| formula | symmetry | functional | result |
|---|---|---|---|
| CdHgZr2S6 (cadmium mercury zirconium sulfide) | R32 | PET-MAD-S 1.6 (machine-learned potential) | volume of the unit cell (hexagonal axes) 676.7 Å³; number of atoms in the cell 30; volume per atom 22.56 Å³ |
| ZrAs (zirconium arsenide) | R3m | DFT (PBEsol) | volume of the unit cell (hexagonal axes, Z = 6) 238.3 Å³; volume per atom 19.86 Å³ |